crystal & space group & case & experimental value & method & remark & result \\
\hline
orthorhombic SrCaSi(001) grown on orthorhombic YCuS2(101) & - & - & - & r²SCAN+rVV10 with HSE06 band edges & - & valence offset (film less substrate) 2.02 eV; conduction offset (film less substrate) 0.21 eV \\
K4Pu3SbS8 & R-3m & - & - & r²SCAN+rVV10 & - & site moments (Pu) 4.75 μB \\
Ba2Zr6BCl17 & I4/m & - & - & r²SCAN+rVV10 & - & highest phonon frequency 663 cm-1; mean phonon frequency 194 cm-1; Debye temperature of the mean phonon frequency 373 K; widest phonon gap 292 cm-1; zero point energy 36.1 meV/atom; isochoric specific heat at 298 K 0.413 J/(g K) \\
La2Ta2O7F2 & C2/m & calculated at 600 K & - & r2SCAN meta-GGA & - & median speed (heat carriers along the worst direction) 1.7 km/s; median lifetime (heat carriers along the worst direction) 5.2 ps \\
SnPO3F & P21/c & Sb on Sn's site & - & r²SCAN+rVV10 with HSE06 band edges & further charges may be stable & zero phonon line (hole capture at charge 0) 2.96 eV; relaxation energy (hole capture at charge 0) 2.05 eV; mean phonon energy (hole capture at charge 0) 44 meV; lower bound on the Huang Rhys factor (hole capture at charge 0) 46.7; classical barrier to nonradiative capture (hole capture at charge 0) 0.10 eV; emission peak if radiative (hole capture at charge 0) 0.91 eV \\
film of tetragonal Ni3P(110) on chalcopyrite MgGeAs2(001) & - & - & - & r²SCAN+rVV10 & - & shortest distance across 2.32 Å; interface dipole 0.0239 eV \\
MnAuZn2 & I4/mmm & - & - & r2SCAN meta-GGA & - & reflectance (450 nm) 44 %; reflectance (550 nm) 51 %; reflectance (633 nm) 58 %; reflectance (650 nm) 59 % \\
ordered SrSn0.5Ge0.5 & Amm2 & - & - & r2SCAN meta-GGA & - & resistivity times mean free path along worst axis 80.8 ×10⁻¹⁶ Ω m² \\
Ca2Ir3PtSi4 & C222 & Mn atom occupying an Ir lattice site (Mn_Ir) (4-fold site), 1 in every 9 substituted & - & r2SCAN meta-GGA & - & lattice constant a 5.768 Å; lattice constant b 5.786 Å; lattice constant c 10.14 Å; mean distance from the doped site to its 4 nearest neighbours 2.531 Å; change in volume per atom 0.625 % \\
orthorhombic Ag3Sn(001) deposited on cubic RbCl(100) & - & - & - & r²SCAN+rVV10 with HSE06 band edges & this method failed a lab check: a barrier's change between two metals on one substrate & electron barrier 2.55 eV; hole barrier 3.74 eV \\
Y2C electride & R-3m & +1.6% biaxial strain in the (0001) plane & unstrained Y2C (R-3m): band gap 0 eV (metallic, no gap) & HSE06 hybrid DFT & - & calculated band gap 0.0 eV \\
LiPa2TaO8 & Cmmm & - & - & r2SCAN meta-GGA & - & energy above hull 99 meV/atom; cohesive energy 7.13 eV/atom; density 7.92 g/cm³; formation energy with spin-orbit coupling -3.399 eV/atom \\
NSe2 & P1 & - & - & r2SCAN meta-GGA & signs depend on the cell's orientation & second-harmonic coefficient (d22) -87.7 pm/V; second-harmonic coefficient (d16) -56.4 pm/V; second-harmonic coefficient (d23) -6.19 pm/V; second-harmonic coefficient (d14) 5.96 pm/V; second-harmonic coefficient (d33) 3.07 pm/V; second-harmonic coefficient (d13) 1.86 pm/V \\
CoRh3Fe2Ga2 & Fmmm & - & - & HSE06 hybrid DFT & - & volume 13 Å³/atom \\
tetragonal strontium magnesium molybdate & - & vacant Mo site (Va_Mo) & - & HSE06 hybrid DFT & further charges may be stable & transition level above valence band (+4/+3) 0.72 eV; transition level below conduction band (+4/+3) 2.82 eV; transition level above valence band (+3/+2) 1.17 eV; transition level below conduction band (+3/+2) 2.37 eV; transition level above valence band (+2/-2) 2.11 eV; transition level below conduction band (+2/-2) 1.44 eV \\
double perovskite Ba2YSbO6 & - & - & - & evGW0@r²SCAN & - & calculated smallest direct gap 6.367 eV; median energy of the optical transitions 11.53 eV \\